{"compound": "C4H8N2O6U", "space_group": "C2/c", "method": "r2SCAN+rVV10", "energy above hull [meV/atom]": 283, "cohesive energy [eV/atom]": 4.82, "density [g/cm³]": 3.41, "formation energy with spin-orbit coupling [eV/atom]": -0.904}
{"compound": "PdZrSi", "space_group": "Pnma", "system": "conduction electrons", "method": "r2SCAN+SOC", "remark": "The undoped crystal's own electrons and holes change the coefficient by 10 μV/K or more up to 10²⁰ per cm³ at 300 K, up to 10²¹ at 600 K and up to 10²¹ at 900 K, and the second set's often at heavier doping and lower temperature too. Those values hang on the overlap, and on giving electrons and holes the same relaxation time. HSE06 gives these bands no gap", "Seebeck coefficient at 300 K (doping 1e+18 per cm³) [μV/K]": -13, "Seebeck coefficient at 300 K (doping 1e+19 per cm³) [μV/K]": -14, "Seebeck coefficient at 300 K (doping 1e+20 per cm³) [μV/K]": -23, "Seebeck coefficient at 300 K (doping 1e+21 per cm³) [μV/K]": -40}
{"compound": "MgCo2Al", "space_group": "P4/mmm", "method": "r2SCAN meta-GGA", "remark": "The state that began with all its spins parallel has lost its moments, and lies 22 meV per spin above this order in r2SCAN, which is far less than parallel spins do in the model. So its spins don't follow the model, and none of these values can be relied on", "mean field temperature [K]": 840, "Curie Weiss temperature [K]": -870, "magnon bandwidth [meV]": 550}
{"compound": "Hf3ZrO8", "space_group": "I-42m", "system": "Ho on Zr's site, in the growth that favours it most", "method": "r2SCAN with HSE06 band edges", "formation energy with Fermi level at valence band top (charge -1) [eV]": 2.54}
{"compound": "InNi21B20", "space_group": "Pm-3m", "method": "r2SCAN meta-GGA", "remark": "without LO-TO splitting", "highest zone-center phonon frequency [cm-1]": 837}
{"compound": "Y2SiCl2", "space_group": "R-3m", "method": "r2SCAN+rVV10", "distance to the next valence band [eV]": 0.00}
{"compound": "RhCoBi2O6", "space_group": "P21/c", "method": "r2SCAN+U", "resistivity times mean free path along worst axis [×10⁻¹⁶ Ω m²]": 96.4, "spin polarisation of current [%]": 98}
{"compound": "VKOBr4", "space_group": "C2", "method": "r2SCAN+rVV10", "formation energy [eV/atom]": -1.50}
{"compound": "In3Nb13", "space_group": "Amm2", "method": "r2SCAN meta-GGA", "elastic constant (C11) [GPa]": 222, "elastic constant (C12) [GPa]": 131, "elastic constant (C13) [GPa]": 128, "elastic constant (C22) [GPa]": 203, "elastic constant (C23) [GPa]": 133, "elastic constant (C33) [GPa]": 202}
{"compound": "Cs2Ga2As2O", "space_group": "C2/m", "system": "(110) surface, 3.8 Å film", "method": "DFT (PBEsol)", "surface ionization energy [eV]": 3.23}
{"compound": "ScLaSrO4", "space_group": "Cmc21", "system": "conduction electrons", "method": "r2SCAN+SOC", "highest power factor over relaxation time (300 K) [×10¹⁰ W/(m K² s)]": 7.3, "highest power factor over relaxation time (600 K) [×10¹⁰ W/(m K² s)]": 16, "highest power factor over relaxation time (900 K) [×10¹⁰ W/(m K² s)]": 24}
{"compound": "arsenopyrite-type FeSbS", "method": "r2SCAN+SOC", "remark": "The undoped crystal's own electrons and holes change the coefficient by 10 μV/K or more up to 10¹⁸ per cm³ at 600 K and up to 10²⁰ at 900 K, and the second set's often at heavier doping and lower temperature too. Those values, of which some even have their sign reversed, hang on the gap, and on giving electrons and holes the same relaxation time. r2SCAN usually makes a gap too narrow", "undoped Seebeck coefficient (600 K) [μV/K]": -37, "undoped Seebeck coefficient (900 K) [μV/K]": -129}
{"compound": "Hf3GeO8", "space_group": "I-42m", "system": "(001) surface, ending in 2 O over HfGe and, on the other side, ending in 2 O over 2 Hf", "method": "r2SCAN meta-GGA", "mean surface energy [J/m²]": 1.38, "filled surface states above valence top [eV]": 0.37, "empty surface states below conduction bottom [eV]": 0.42, "mean tensile surface stress averaged over directions [N/m]": 3.4}
{"compound": "Al2Pd4ZrHf", "space_group": "P-6m2", "method": "r2SCAN meta-GGA", "volume [Å³/atom]": 16.9}
{"compound": "AgCaSb", "space_group": "Pnma", "method": "r2SCAN meta-GGA", "rms displacement at 298 K (Sb, a) [Å]": 0.103, "rms displacement at 298 K (Sb, b) [Å]": 0.096, "rms displacement at 298 K (Sb, c) [Å]": 0.104}
{"compound": "wolframite-type MgMoO4", "space_group": "P2/c", "system": "O vacancy, site 4g at 0.28 0.39 0.06, in the growth that favours it most", "method": "r2SCAN with HSE06 band edges", "remark": "further charges may be stable", "formation energy with Fermi level at valence band top (charge +2) [eV]": -4.03, "formation energy with Fermi level at valence band top (charge +1) [eV]": -1.18, "formation energy with Fermi level at valence band top (charge 0) [eV]": 2.37}
{"compound": "SnRh3La2", "space_group": "R-3m", "method": "r2SCAN meta-GGA", "plasma frequency [eV]": 4.24, "rms Fermi velocity [×10⁵ m/s]": 5.35, "resistivity times mean free path [×10⁻¹⁶ Ω m²]": 15.0, "lowest plasma frequency [eV]": 3.83, "highest plasma frequency [eV]": 4.96, "resistivity times mean free path along best axis [×10⁻¹⁶ Ω m²]": 11.7}
{"compound": "Cu2GeSiTe4", "space_group": "Fmm2", "method": "r2SCAN+rVV10", "states at the Fermi level per eV per atom of its element (Cu 3d)": 0.014, "states at the Fermi level per eV per atom of its element (Ge 4s)": 0.024, "states at the Fermi level per eV per atom of its element (Ge 4p)": 0.026, "states at the Fermi level per eV per atom of its element (Si 3p)": 0.007, "states at the Fermi level per eV per atom of its element (Te 5s)": 0.002, "states at the Fermi level per eV per atom of its element (Te 5p)": 0.033}
{"compound": "TiP2Se6", "space_group": "R3", "method": "r2SCAN and r2SCAN+rVV10", "remark": "signs depend on the cell's orientation", "ions' part of the Pockels coefficient (r22) [pm/V]": -2.24, "ions' part of the Pockels coefficient (r33) [pm/V]": -0.02, "ions' part of the Pockels coefficient (r41) [pm/V]": 0.46, "ions' part of the Pockels coefficient (r13) [pm/V]": 0.08, "ions' part of the Pockels coefficient (r11) [pm/V]": -0.05, "ions' part of the Pockels coefficient (r51) [pm/V]": 0.01}
{"compound": "InHf2N", "space_group": "R-3m", "method": "r2SCAN meta-GGA", "volume [Å³/atom]": 16.8}
{"compound": "BaSr5Te6", "space_group": "C2/m", "system": "electrons", "method": "HSE06+SOC", "Seebeck coefficient at 300 K (doping 1e+18 per cm³) [μV/K]": -481, "Seebeck coefficient at 300 K (doping 1e+19 per cm³) [μV/K]": -286, "Seebeck coefficient at 300 K (doping 1e+20 per cm³) [μV/K]": -114, "Seebeck coefficient at 300 K (doping 1e+21 per cm³) [μV/K]": -23}
{"compound": "KTbS2 (10-14) (R-3m)/molybdenum diselenide (0001) (P63/mmc) heterostructure", "method": "r2SCAN+rVV10 with HSE06 band edges", "remark": "4f levels left out", "valence offset (film less substrate) [eV]": -0.193, "conduction offset (film less substrate) [eV]": 1.55}
{"compound": "LiCuPaS3", "space_group": "P21/m", "method": "HSE06 hybrid DFT", "calculated band gap [eV]": 0.80}
{"compound": "non-crystalline Si0.2C0.15N0.15H0.5 (2.166 g/cc)", "method": "r2SCAN with HSE06's shift", "remark": "a learned potential made the glass; this method failed a lab check: refractive index", "refractive index at 633 nm": 2.058}
{"compound": "V2EuRb3O8", "space_group": "P-3m1", "method": "r2SCAN meta-GGA", "net magnetic moment [μB/atom]": 0.43}
{"compound": "monoclinic CrBiO3", "system": "for T = 600 K", "method": "r2SCAN+U", "lattice thermal conductivity [W/(m K)]": 2.0, "isotopically pure lattice thermal conductivity [W/(m K)]": 2.0, "lattice thermal conductivity in 100 nm grains [W/(m K)]": 1.7, "lattice thermal diffusivity [mm²/s]": 0.61, "isochoric heat capacity [MJ/(m³ K)]": 3.26, "heat capacity weighted anharmonic linewidth percent of frequency": 5.8}
{"compound": "Ba3MgPtO6", "space_group": "R-3c", "system": "(01-12) surface, ending in O over Ba, from the bulk band edges", "method": "r2SCAN meta-GGA", "surface ionization energy [eV]": 4.24}
{"compound": "AgRb3O2", "space_group": "Ibam", "method": "r2SCAN meta-GGA", "lowest optical phonon at the zone centre (negative if imaginary) [cm⁻¹]": 21.56, "mean electronic relative permittivity": 3.461, "long-wavelength refractive index (mean over directions)": 1.860}
{"compound": "PbZn3S2Se2", "space_group": "Cmm2", "method": "r2SCAN meta-GGA", "formation energy [eV/atom]": -0.72}
{"compound": "GaAgCa", "space_group": "Pnma", "method": "r2SCAN meta-GGA", "interband ε2 (3 eV)": 6.4, "interband ε2 (5 eV)": 4.4}
{"compound": "ordered FeSe1.5S0.5", "space_group": "Pm", "method": "r2SCAN meta-GGA", "vibrational free energy (50 K) [meV/atom]": 45, "vibrational free energy (100 K) [meV/atom]": 43, "vibrational free energy (200 K) [meV/atom]": 33, "vibrational free energy (298 K) [meV/atom]": 12, "vibrational free energy (600 K) [meV/atom]": -91, "vibrational free energy (1000 K) [meV/atom]": -286}
{"compound": "Y12Ru6Bi", "space_group": "Im-3", "method": "r2SCAN meta-GGA", "electrons per atom (filled shells, Y 4d)": 2.0, "band centre from the Fermi level (filled shells, Y 4d) [eV]": -1.56, "electrons per atom (filled shells, Ru 4d)": 7.5, "band centre from the Fermi level (filled shells, Ru 4d) [eV]": -2.00, "electrons per atom (filled shells, Bi 6s)": 1.7, "band centre from the Fermi level (filled shells, Bi 6s) [eV]": -11.23}